According to r²SCAN, the (0 0 1) face of TiPt2H in I-4m2 has a specific surface energy of 0.79 J m⁻².